TASK run on monoclinic Ag3Tl2BiO6 (space group No. 12), biaxial ε∥ = +1.6%, (100) plane finished: computed energy gap = 1.64 eV